DFT results

[r2SCAN] rhombohedral BaMgPdAl in R3m: conventional cell volume (hexagonal axes, 12 atoms) = 328.0 Å³